{"formula": "LiFeCl4", "sg": "P21/c", "xc": "r²SCAN+U+rVV10", "net magnetic moment [μB/formula unit]": 0.00}
{"formula": "AlB2-type TaB2", "sg": "P6/mmm", "xc": "r²SCAN+rVV10", "net moment [μB per formula unit]": 0.00}
{"formula": "Ir1 Mo1 O6 Ru1", "sg": "P3m1, No. 156", "xc": "DFT-LDA", "remark": "another spin order may be lower", "total magnetic moment per formula unit [μB]": 1.75}
{"formula": "YBiO3", "sg": "Pnma", "xc": "HSE06+D3", "magnetic moment [μB per formula unit]": 0.00}
{"formula": "Be4 Cd1 Po4 Te1", "sg": "I-4, No. 82", "xc": "r2SCAN meta-GGA", "net magnetic moment per formula unit [μB]": 0.00}
{"formula": "Ag1 Cs1 Si1 Te3", "sg": "Cmcm, No. 63", "xc": "HSEsol", "magnetic moment [μB per formula unit]": 0.00}
{"formula": "Cd2 Cu1 O4 Zn1", "sg": "Amm2, No. 38", "xc": "PW91", "remark": "another spin order may be lower", "total spin moment [μB per formula unit]": 0.98}
{"formula": "Gd1 Mn1 O8 Sb2", "sg": "P2, No. 3", "xc": "optB86b-vdW+U+SOC", "remark": "another spin order may be lower", "total spin moment per formula unit [μB]": 10.95}
{"formula": "Zr2SbN2", "sg": "P-3m1", "xc": "r2SCAN meta-GGA", "magnetic moment [μB/formula unit]": 0.00}
{"formula": "Nb1 Rh1 Ta1 V1", "sg": "P4mm, No. 99", "xc": "r2SCAN meta-GGA", "total magnetic moment [μB per formula unit]": 0.31}
{"formula": "CrAlO2Cl2", "sg": "Pmm2", "xc": "HSE06 hybrid DFT", "remark": "other calculations of this phase find no net moment", "total magnetic moment [μB/formula unit]": 3.0}
{"formula": "Ag2 B2 Fe2 O7", "sg": "Cc, No. 9", "xc": "PBE+U", "net moment [μB/formula unit]": 0.00}
{"formula": "B2 Cd1 Ir5 Mg1 Ni1", "sg": "Cmmm, No. 65", "xc": "r2SCAN meta-GGA", "net moment per formula unit [μB]": 0.00}
{"formula": "Cd1 Cu1 Na1 S2", "sg": "P3m1, No. 156", "xc": "r2SCAN meta-GGA", "total spin moment per formula unit [μB]": 0.00}
{"formula": "Mo1 Pt2 Se4 Te2", "sg": "C2/m, No. 12", "xc": "rev-vdW-DF2", "remark": "another spin order may be lower", "total spin moment [μB per formula unit]": 2.28}
{"formula": "Hf1 Os1 Si1", "sg": "Ima2, No. 46", "xc": "r2SCAN meta-GGA", "net moment [μB per formula unit]": 0.00}
{"formula": "Fe3 Ir1 O6", "sg": "Ia-3, No. 206", "xc": "r2SCAN meta-GGA", "net magnetic moment [μB/formula unit]": 0.00}
{"formula": "CsNa7Fe2O6", "sg": "C2/m", "xc": "r2SCAN meta-GGA", "remark": "another spin order may be lower", "net moment per formula unit [μB]": 8.0}
{"formula": "gamma-TiAl", "sg": "P4/mmm", "xc": "DFT (PBEsol)", "net magnetic moment [μB/formula unit]": 0.00}
{"formula": "Au1 Ce1 Rb1 Te3", "sg": "Cmcm, No. 63", "xc": "r²SCAN+rVV10", "total magnetic moment per formula unit [μB]": 0.00}
{"formula": "B1 Fe2 O12 P3", "sg": "P6_3/m, No. 176", "xc": "LAK", "remark": "in its own antiferromagnetic order", "magnetic moment per formula unit [μB]": 0.00}
{"formula": "B2 YAg", "xc": "DFT (PBE)", "magnetic moment [μB per formula unit]": 0.00}
{"formula": "As2 Be4 S1", "sg": "I-4m2, No. 119", "xc": "r²SCAN+rVV10", "net magnetic moment [μB per formula unit]": 0.00}
{"formula": "Br2 O2 Sc1 V1", "sg": "Pmm2, No. 25", "xc": "r²SCAN+U+rVV10", "total spin moment per formula unit [μB]": 0.00}
{"formula": "CaGaAlSe4", "sg": "I-4", "xc": "HSE06 hybrid DFT", "total spin moment [μB per formula unit]": 0.00}
{"formula": "silver gallium germanium sulfide", "sg": "I-4, No. 82", "xc": "r²SCAN+rVV10", "total spin moment [μB per formula unit]": 0.00}
{"formula": "As15 In18 S4", "sg": "R3, No. 146", "xc": "r²SCAN+rVV10", "total magnetic moment [μB/formula unit]": 0.00}
{"formula": "Al1 Cu4 Ga1 Mn2", "sg": "R-3m, No. 166", "xc": "r2SCAN meta-GGA", "total spin moment per formula unit [μB]": 7.71}
{"formula": "F2 O11 Pb2 Th5", "sg": "Imm2, No. 44", "xc": "r2SCAN meta-GGA", "total magnetic moment [μB/formula unit]": 0.00}
{"formula": "Ir2 O8 Ru1 V1", "sg": "Immm, No. 71", "xc": "revTPSS", "remark": "another spin order may be lower", "total magnetic moment per formula unit [μB]": 0.83}
{"formula": "Cu1 F6 Rh1", "sg": "Cm, No. 8", "xc": "r²SCAN+rVV10", "remark": "another spin order may be lower", "total spin moment per formula unit [μB]": 2.0}
{"formula": "manganese monosulfide", "sg": "R-3m, No. 166", "xc": "PBE+U", "total magnetic moment [μB per formula unit]": 0.00}